{"compound": "Sc2ZrCo9", "space_group": "R-3m, #166", "method": "r2SCAN", "Zr quadrupolar coupling magnitude [MHz]": 35.6, "highest zero-field quadrupole resonance frequency of the Zr nuclei [MHz]": 10.7}
{"compound": "Ti4C3N", "space_group": "Pm-3m, #221", "system": "isolated Ir solute atom", "method": "r2SCAN", "remark": "it replaces Ti", "ΔH_sol at saturation [eV]": 2.50, "ΔV on adding the solute [Å³ per solute atom]": -0.2}
{"compound": "Cu6Cd6Al5GeS18", "space_group": "P1, #1", "method": "r2SCANh", "calculated energy gap including spin-orbit interaction [eV]": 1.59, "theoretical density [g cm⁻³]": 4.11, "energy relative to the most stable decomposition products [meV per atom]": 44}
{"compound": "Al2GeTe", "space_group": "I-42d, #122", "system": "(110) surface, 19.0 Å thick", "method": "PBEsol+D3", "surface IP [eV]": 4.82}
{"compound": "Ag3PS4", "space_group": "Pmn21", "system": "-2.4% uniaxial strain along [010]", "method": "r2SCAN", "electron effective mass m* [m₀]": 0.24}
{"compound": "LiBa3TeF5", "space_group": "P4/nmm", "method": "r2SCAN", "bulk modulus B_0 [GPa]": 49}
{"compound": "RbGdTe4", "space_group": "P4/nbm, #125", "method": "r2SCAN+rVV10", "linear pressure coefficient of E_g [meV/GPa]": -21.7, "calculated bandgap volume deformation potential α_V [eV]": 0.62, "calculated logarithmic volume derivative of the minimum direct bandgap [eV]": 1.28, "volume dependence of the magnetic moment, ∂ln m/∂ln V": 0.01, "bulk modulus (K) [GPa]": 28.5}
{"compound": "Ca2RuPt3Si4", "space_group": "P-4m2, #115", "method": "r2SCAN", "11 component of the elastic stiffness tensor in Voigt notation [GPa]": 224, "12 component of the elastic stiffness tensor in Voigt notation [GPa]": 104, "13 component of the elastic stiffness tensor in Voigt notation [GPa]": 110, "33 component of the elastic stiffness tensor in Voigt notation [GPa]": 210, "44 component of the elastic stiffness tensor in Voigt notation [GPa]": 61.4, "66 component of the elastic stiffness tensor in Voigt notation [GPa]": 75.0}